Calculated properties

| crystal | space group | case | method | Stokes shift ΔS for Bi³⁺ ions [eV] |
|---|---|---|---|---|
| Cs2HfO3 | Cmcm | ion: Bi3+ | r2SCAN with spin-orbit coupling, ΔSCF | 1.19 |